First-principles data

crystal	space group	theory	result
hexagonal GaInO₃	P6₃/mmc	vdW-DF3-opt2	volume of the conventional unit cell 116.9 Å³; number of atoms in the cell 10
Cu₂RhSn	P4/mmm	r²SCAN	unit cell volume 57.00 Å³; number of formula units Z 1
delafossite copper indium oxide	R3̄m	WC	conventional cell volume (hexagonal axes, 12 atoms) 166.3 Å³; volume per atom 13.86 Å³
diamond cubic elemental tin	-	GFN1-xTB (tight binding)	cell volume (8 atoms) 275.5 Å³
AlCuHo	P6̄2m	r²SCAN	unit cell volume 167.2 Å³; number of formula units Z 3
GaHg₃La₄	R3̄m	PBEsol	volume of the unit cell (hexagonal axes, 24 atoms) 663.7 Å³; volume per atom 27.66 Å³
CdHg₂Mg₂Te₅	C2	PBEsol	volume of the unit cell 679.0 Å³; number of atoms in the cell 20
Ag₆As₆CdHgO₂₄Sr₄	P1	r2SCANh	cell volume 614.9 Å³; number of formula units Z 1; volume per atom 14.64 Å³
CdSe₂Sn₂Te	I4/mmm	OFR2	unit cell volume 319.7 Å³; number of atoms in the cell 12
Hf₂HgTi	P4/mmm	HISS	volume of the conventional unit cell (4 atoms) 81.79 Å³
tetragonal FeO₄V₂	-	r2SCAN+U	unit-cell volume (28 atoms) 303.8 Å³
CdO₂Zn	Pmn2₁	r²SCAN	unit cell volume 110.3 Å³; number of formula units Z 2
TcGa2Sn	P-421m	r2SCAN+rVV10	cell volume V 311.2 Å³; number of atoms in the cell 16; volume per atom 19.45 Å³
CrVO4-type indium orthophosphate	-	r²SCAN	conventional cell volume (24 atoms) 291.8 Å³
Sr2Cu2Cr2TeS5	Pm	PET-OMat-S (machine-learned potential)	volume of the conventional unit cell 249.4 Å³; number of atoms in the cell 12
TlMnCrI6	P312	r2SCAN+U+rVV10	unit-cell volume (Z = 1) 341.2 Å³
Ag₂NbO₃	P2₁/c	r2SCAN+rVV10	unit cell volume 314.4 Å³; number of formula units Z 4
Se₄V₃	C2/m	r2SCAN+rVV10	cell volume V 266.8 Å³; number of atoms in the cell 14; volume per atom 19.06 Å³
LaPd	Cmcm	PBE	conventional cell volume (8 atoms) 207.7 Å³; volume per atom 25.97 Å³
LaRuSi₃	I4mm	r2SCAN+rVV10	unit cell volume (Z = 2) 179.8 Å³; volume per atom 17.98 Å³
Al₂LuO₆Y	P3̄m1	LDA	unit cell volume 112.1 Å³; number of formula units Z 1; volume per atom 11.21 Å³
BaHSbZn	P3m1	r²SCAN	volume of the unit cell (Z = 1) 94.12 Å³
Li2HCl	R-3m	r²SCAN	cell volume (hexagonal axes) 157.8 Å³; number of formula units Z 3; volume per atom 13.15 Å³
LiCaHfNbO6	F-43m	MACE-MPA-0 (machine-learned potential)	unit cell volume (40 atoms) 530.8 Å³